Simulation summary

According to LDA+U+SOC, B1 MgTe has a unit cell volume of 200.1 Å³ and a number of formula units Z of 4. At the r²SCAN level, K3SiH7 in C2/m shows a unit cell volume (Z = 2) of 323.2 Å³. According to HSE, GeSn$_{6}$C in P3m1 has a volume of the unit cell of 227.5 Å³ and a number of formula units Z of 1. At the rev-vdW-DF2 level, D022 NbPd$_{3}$ shows a cell volume V (Z = 2) of 123.2 Å³. According to GGA-PBEsol, TiAlCu$_{2}$ in P4/nmm has a unit-cell volume (Z = 2) of 107.1 Å³. At the GGA-PBE level, 211 MAX phase Ta$_{2}$AlC shows a conventional cell volume of 115.7 Å³, a number of formula units Z of 2 and a volume per atom of 14.46 Å³. At the r²SCAN level, CaTi3N4 in R-3m shows a volume of the conventional unit cell (hexagonal axes) of 250.1 Å³ and a number of atoms in the cell of 24. At the BLYP level, BeAl6O10 in P21/c shows a conventional cell volume (136 atoms) of 1236 Å³. At the r²SCAN level, AgHgSCl in P2$_{1}$/m shows a cell volume V (Z = 2) of 212.5 Å³ and a volume per atom of 26.56 Å³. At the r2SCAN+rVV10 level, RbGaAl$_{2}$Cl$_{8}$ in R$\bar{3}$ shows a cell volume (hexagonal axes) of 1002 Å³ and a number of atoms in the cell of 36. According to GAM, Sc$_{3}$IrRhGa in I4/mmm has a unit cell volume (Z = 4) of 425.8 Å³. According to r²SCAN, FeCo$_{8}$ in I4/mmm has a unit-cell volume (Z = 2) of 197.3 Å³.